According to DFT (r2SCAN), Ti₂In₃ (P4/m) has a formation enthalpy of -0.21 eV per atom.
At the DFT (r2SCAN) level, Sr₂AgZn₄Si₃ (P4̄m2) shows a formation enthalpy of -0.32 eV per atom.
According to MACE-MPA-0 (machine-learned potential), ScU₃Re₈ (P3m1) has a formation enthalpy of -0.05 eV per atom.
According to DFT (r2SCAN), ordered K₀.₅Li₀.₅BeF₃ (C2/c) has a formation enthalpy of -3.37 eV per atom.
According to rMS-RPBEl, VAu₂ (Immm) has a formation enthalpy of -0.19 eV per atom.
According to DFT (r2SCAN), Rb₂PtHg (P3̄m1) has a formation enthalpy of -0.22 eV per atom.
According to HSE06+D3(BJ), C₅₀H₅₆F₄N₄O₂ (P1̄) (remark: doubtful: the cell isn't fully relaxed) has a formation enthalpy of -0.14 eV per atom.
At the PET-OMAD-S (machine-learned potential) level, Zr₄GaSnC₂ (P6̄m2) shows a formation enthalpy of -0.85 eV per atom.
At the DFT (r2SCAN) level, La2Mg3Ag (Pmm2) shows a formation enthalpy of -0.14 eV per atom.
According to DFT (r2SCAN), Sr₁₂InGa₆ (Im3̄) has a formation enthalpy of -0.32 eV per atom.
At the BEEF-vdW level, C₆H₂Al₂Cl₂O₄ (P1̄) (remark: doubtful: it includes the strain energy of another functional's geometry) shows a formation enthalpy of -0.94 eV per atom.
According to DFT (r2SCAN), RhSbSe (Pmn2₁) has a formation enthalpy of -0.62 eV per atom.
According to DFT (PBEsol), Cs2PdH4 (P42/mnm) has a formation enthalpy of -0.32 eV per atom.
According to DFT (r2SCAN), W₂Ni₃Pt₄ (C2/m) has a formation enthalpy of -0.25 eV per atom.
According to vdW-DF3-opt1, Ti4PbSn (P-6m2) has a formation enthalpy of -0.21 eV per atom.
At the AM05 level, WSn₄C₅ (P3m1) (remark: doubtful: it includes the strain energy of another functional's geometry) shows a formation enthalpy of 0.90 eV per atom.
At the hybrid DFT (HSE06) level, ordered Mg₀.₂₅Cd₀.₅Zn₀.₂₅Se (Cm) shows a formation enthalpy of -0.94 eV per atom.
At the DFT (PBEsol) level, Fr2MoOI5 (I4mm) (remark: not the ground state) shows a formation enthalpy of -1.21 eV per atom.
According to DFT (r2SCAN), Mg₆Sc₆ZrTi₂ (Fmmm) has a formation enthalpy of -0.03 eV per atom.
At the r2SCAN+D3(BJ) level, ordered SnS₁.₅Te₀.₂₅Se₀.₂₅ (Pm) shows a formation enthalpy of -0.36 eV per atom.
At the DFT (r2SCAN) level, Ba3PtGe3 (C2/m) shows a formation enthalpy of -0.73 eV per atom.
According to DFT (r2SCAN), Ta₆NiRh₅ (Immm) has a formation enthalpy of -0.44 eV per atom.
At the SevenNet-0 (machine-learned potential) level, Nb₃B₂ (P4/mbm) shows a formation enthalpy of -0.65 eV per atom.
At the hybrid DFT (HSE06) level, SrGeP₂O₈ (C2/m) shows a formation enthalpy of -2.45 eV per atom.
At the r2SCAN0 level, double perovskite Ca₂InNbO₆ shows a formation enthalpy of -2.93 eV per atom.
According to r2SCAN+rVV10, C₁₅H₁₆INORu (P1̄) has a formation enthalpy of -0.11 eV per atom.
At the DFT (r2SCAN) level, KBaAgHfS₄ (P4̄2c) shows a formation enthalpy of -1.52 eV per atom.
At the DFT (r2SCAN) level, In4Ga3Al3O12N2 (P-6m2) shows a formation enthalpy of -2.10 eV per atom.
At the DFT (PBEsol) level, ordered Ba₀.₅Sr₀.₅WO₄ (I4̄m2) shows a formation enthalpy of -2.66 eV per atom.
At the DFT (r2SCAN) level, CdTcO₄Br (C2/m) shows a formation enthalpy of -1.39 eV per atom.
At the BLYP level, scheelite-type LiGdF₄ shows a formation enthalpy of -3.86 eV per atom.
At the DFT (r2SCAN) level, a random substitutional alloy of ZrₓY₁₋ₓN (x = 0.733) (Fm3̄m) shows a formation enthalpy of -1.94 eV per atom.